First-principles data

tetragonal MoKCs$_2$Br$_4$Cl$_2$ (space group No. 139) / DFT-LDA / volume of the conventional unit cell 617.8 Å³ / number of atoms in the cell 20
CaNd3Sc4Te8 (space group R-3m) / r2SCAN meta-GGA / volume of the conventional unit cell (hexagonal axes) 1376 Å³ / number of formula units Z 3
orthorhombic MgTe (magnesium telluride) (space group No. 36) / LAK / volume of the conventional unit cell 277.4 Å³ / number of atoms in the cell 8 / volume per atom 34.67 Å³
hexagonal Cr$_2$GaC (chromium gallium carbide) (space group No. 194) / HSE06 hybrid DFT / volume of the conventional unit cell (Z = 2) 99.84 Å³
trigonal InScYN$_3$ (space group No. 156) / PET-MAD-S 1.6 (machine-learned potential) / volume of the conventional unit cell 76.85 Å³ / number of atoms in the cell 6
BaAg2Si2 (space group I4/mmm) / WC / volume of the conventional unit cell 211.8 Å³ / number of formula units Z 2 / volume per atom 21.18 Å³
rock-salt cadmium selenide / r2SCAN meta-GGA / volume of the conventional unit cell (Z = 4) 183.8 Å³
InGa2As2Sb (space group P3m1) / PET-OMAD-S (machine-learned potential) / volume of the conventional unit cell (6 atoms) 158.6 Å³
trigonal HgCdSSe (space group No. 156) / DFT-LDA / volume of the conventional unit cell 103.7 Å³ / number of formula units Z 1
hexagonal close-packed osmium / DFT (PBE) / volume of the conventional unit cell 28.56 Å³ / number of atoms in the cell 2
CaF2-type nickel disilicide / r2SCAN meta-GGA / volume of the conventional unit cell (Z = 4) 156.1 Å³ / volume per atom 13.01 Å³
GdHfGe (space group P4/nmm) / r2SCAN meta-GGA / volume of the conventional unit cell 139.2 Å³ / number of atoms in the cell 6 / volume per atom 23.20 Å³
rock-salt tantalum carbide (space group No. 225) / HSE06 hybrid DFT / volume of the conventional unit cell (8 atoms) 87.68 Å³
monoclinic Ge$_3$Sn (space group No. 12) / DFT (PBEsol) / volume of the conventional unit cell 411.1 Å³ / number of formula units Z 4
Re3Ir (space group I4/mmm) / PET-MAD-S 1.6 (machine-learned potential) / volume of the conventional unit cell (Z = 2) 116.1 Å³
trigonal PdLaI (space group No. 164) / HSE06 hybrid DFT / volume of the conventional unit cell 211.1 Å³ / number of atoms in the cell 6 / volume per atom 35.19 Å³
hexagonal MoWSe$_4$ (space group No. 187) / SevenNet-0+D3(BJ) (machine-learned potential) / volume of the conventional unit cell 120.7 Å³ / number of formula units Z 1 / volume per atom 20.12 Å³
monoclinic Zn$_4$Au$_2$Sc$_3$ (space group No. 12) / PBEsol+D3(BJ)-ATM / volume of the conventional unit cell (Z = 2) 297.4 Å³ / volume per atom 16.52 Å³
MgCdAsCl (space group P-6m2) / PW91 / volume of the conventional unit cell 106.0 Å³ / number of formula units Z 1
rhombohedral GaY$_3$O$_6$ (space group No. 146) / SevenNet-l3i5 (machine-learned potential) / volume of the conventional unit cell (hexagonal axes) 406.1 Å³ / number of atoms in the cell 30
tetragonal ZnRuSc (space group No. 107) / r2SCAN meta-GGA / volume of the conventional unit cell 95.10 Å³ / number of atoms in the cell 6
schafarzikite (FeSb$_2$O$_4$) / r²SCAN+U / volume of the conventional unit cell 447.2 Å³ / number of atoms in the cell 28 / volume per atom 15.97 Å³
CoNi2Cd3 (space group P4/mmm) / DFT (PBEsol) / volume of the conventional unit cell (6 atoms) 85.69 Å³
monoclinic AsSeCl (space group No. 11) / SevenNet-0+D3(BJ) (machine-learned potential) (remark: doubtful: it relaxed to a cell whose proportions differ from the given one's by over 8%) / volume of the conventional unit cell 144.1 Å³ / number of formula units Z 2